Q: What does r2SCAN meta-GGA give for sodium chloride (NaCl₃) (Pnma)?
A: The density is 2.25 g/cm³.

Q: What does r2SCAN meta-GGA give for calcium nickel arsenide (CaNi₆As₄) (P6̄m2)?
A: The nearest neighbours (Ni–As) is 2.33 Å and the nearest neighbours (Ca–As) is 2.88 Å.

Q: What does PET-OMat-S (machine-learned potential) give for Co2FePd (P4/nmm) (remark: without LO-TO splitting)?
A: The top optical phonon is 264 cm-1.

Q: What does r2SCAN meta-GGA give for the Nb-Fe-Sn compound Nb₃Fe₈Sn (P3m1)?
A: The mean Bader charge (Nb) is 0.88 e, the mean Bader charge (Fe) is -0.32 e and the mean Bader charge (Sn) is -0.11 e.

Task: estimate the r2SCAN meta-GGA result for K3B6O10Cl (R3m).
Answer: strongest Raman line 310 cm-1, strongest Raman line percent of area 20, strongest Raman line efficiency 7.7 ×10⁻⁹ per cm per sr, total Raman efficiency 39 ×10⁻⁹ per cm per sr and mean electronic permittivity 2.41

Task: estimate the r2SCAN meta-GGA result for molybdenum boride (Mo₃B₂) (P4/mbm).
Answer: elongation of the equilibrium shape 1, flatness of the equilibrium shape 1.04, share of the equilibrium shape on its main form of face 44 %, mean surface energy of the equilibrium shape 2.94 J/m², formation energy of a 5 nm particle -0.136 eV per atom and sphericity of the equilibrium shape 0.95

Q: What does r2SCAN meta-GGA give for barium yttrium palladium oxide (BaY₂PdO₅) (P4/mbm)?
A: The mean electron mass is 3.90 m_e.

Task: estimate the r²SCAN with spin–orbit coupling result for copper gallium iodide (CuGaI₄) (I4̄).
Answer: valence split off energy 0.44 eV, valence spin splitting 0.00 meV, valence spin splitting coefficient α 0.08 eV Å, conduction spin splitting 7 meV and conduction spin splitting coefficient α 0.17 eV Å

Q: What does DD-RSH-CAM give for Cd on Zn's site in CdZn4O5 (I-4m2) (site 4e at 0 0 0.39) (remark: further charges may be stable)?
A: The transition level above valence band (+2/0) is 0.01 eV and the transition level below conduction band (+2/0) is 2.90 eV.

Q: What does r2SCAN meta-GGA give for barium iridium oxide (BaIr₂O₆) (P3̄1m)?
A: The density is 7.55 g/cm³, the energy above competing phases is 21 meV/atom and the cohesive energy is 5.11 eV/atom.

Q: What does PET-OMAD-S+D3(BJ) (machine-learned potential) give for BeHg3TeS3 (Amm2)?
A: The energy of formation is -0.32 eV/atom.

Task: estimate the HSE06+D3(BJ) result for Sn₃TiS₄Se₄ (P3m1) (remark: doubtful).
Answer: hole mass (harmonic mean over directions) 0.518 m_e

Task: estimate the r2SCAN meta-GGA result for the Mg-Pd-Cu compound Mg₄Pd₂Cu (R3̄m).
Answer: unscreened plasma energy of free electrons 6.31 eV, least unscreened plasma energy over polarisations 5.96 eV, lowest plasmon 7.62 eV, plasmonic quality −ε1/ε2 at 633 nm 2.1, sunlight absorbed by an opaque piece 21 % and daylight through a 10 nm film 42 %

Q: What does r²SCAN+rVV10 give for a film of hexagonal Zr (101̄1) on cubic ScNiSb (100) (remark: this method failed a lab check: work of separation)?
A: The work of separation is 2.83 J/m².

Q: What does DFT (PBEsol) give for a nanosheet of vanadium tin selenide (VSn₂Se₆) (P3̄1m) (2 layers thick) (remark: doubtful: the cells may differ in a second way, such as a distortion that only some of them made, so their differences needn't come from the stated change)?
A: The density of states within about 0.2 eV of the Fermi level is 0.274 states/eV per atom.

Task: estimate the r2SCAN meta-GGA result for Li₂B₂S₅ (Cmcm).
Answer: mean phonon frequency (Li) 261 cm-1, mean phonon frequency (B) 650 cm-1 and mean phonon frequency (S) 259 cm-1

Task: estimate the DFT-LDA result for scandium zirconium sulfide (Sc₄ZrS) (C2/c) (at p = 2 GPa).
Answer: density of states within about 0.4 eV of the Fermi level 1.071 states/eV per atom

Task: estimate the r2SCAN meta-GGA result for hafnium silver nitride (Hf₂AgN) (Cmcm).
Answer: density 12.70 g/cm³, energy above competing phases 28 meV/atom, cohesive energy 6.10 eV/atom and states at Fermi level 0.30 per eV per atom

Q: What does r2SCAN meta-GGA give for lanthanum iridium copper germanide (La₃Ir₂Cu₂Ge₄) (Immm)?
A: The resistivity times mean free path along worst axis is 20.2 ×10⁻¹⁶ Ω m².

Q: What does HSE12s give for Nb3C2P (P63/mmc)?
A: The density of states within about 0.4 eV of the Fermi level is 0.365 states/eV per atom.

Q: What does BEEF-vdW, on RPBE's structures give for the (001) surface of hafnium niobium nitride (Hf₄NbN₄) (I4/m)?
A: The adsorption energy of O by BEEF-vdW is -2.51 eV.

Q: What does r²SCAN+rVV10 give for mercury beryllium telluride (HgBeTe₂) (Pmc2₁)?
A: The shear modulus is 23.2 GPa, the Young's modulus is 60.5 GPa, the Poisson ratio is 0.30, the density is 6.92 g/cm³, the hydrostatic bulk modulus is 50.5 GPa and the universal anisotropy index is 0.29.

Task: estimate the r2SCAN meta-GGA result for the Y-Zn compound YZn₁₃ (Fm3̄c) (remark: metallic, and in good metals electrons carry most of the heat).
Answer: bulk over shear modulus 2.24, longitudinal sound speed 4.59 km/s, transverse sound speed 2.43 km/s, mean sound speed 2.71 km/s, Debye temperature 325 K and minimum lattice thermal conductivity 0.85 W/(m K)

Q: What does r2SCAN meta-GGA give for CuHo₃GeS₇ (P6₃)?
A: The mean on site force constant (Ho) is 115 N/m, the mean on site force constant (Cu) is 113 N/m, the mean on site force constant (Ge) is 272 N/m and the mean on site force constant (S) is 137 N/m.

Task: estimate the r²SCAN with HSE06 band edges result for a substitutional gallium impurity at the germanium site in GeSe₂O₆ (Pa3̄).
Answer: transition level above valence band (0/-1) 1.17 eV and transition level below conduction band (0/-1) 3.93 eV

Q: What does PET-OMat-S (machine-learned potential) give for cubic ZrMnF₆ (Fm3̄m)?
A: The volume is 18.0 Å³/atom.

Task: estimate the r2SCAN meta-GGA result for barium nickel platinum germanide (Ba₂NiPt₄Ge₃) (P4̄m2).
Answer: density 10.8 g/cm³

Task: estimate the r²SCAN+U result for barium manganese hafnium oxide (Ba₂MnHfO₆) (Fm3̄m) (remark: without LO-TO splitting).
Answer: top optical phonon 748 cm-1

Task: estimate the r²SCAN+rVV10 with HSE06 band edges result for interstitial Si in Ca2SiSe4 (Pnma).
Answer: unpaired electrons (charge +4) 0.00, unpaired electrons (charge +2) 0.00, unpaired electrons (charge 0) 0.00, unpaired electrons (charge -1) 1 and unpaired electrons (charge -2) 0.00

Q: What does r2SCAN meta-GGA give for aluminum fluoride (AlF₃) (Im3̄)?
A: The mean Bader basin volume (Al) is 3.0 Å³ and the mean Bader basin volume (F) is 13.5 Å³.

Task: estimate the r²SCAN+rVV10 result for the (111̄) surface of lead telluride (Pb₂Te₃) (C2/c).
Answer: surface ionization energy 4.47 eV

Q: What does HSE06 hybrid DFT give for potassium thallium praseodymium telluride (K₃TlPr₄Te₈) (R3̄m) (remark: 4f levels left out)?
A: The calculated band gap with spin-orbit coupling is 1.58 eV.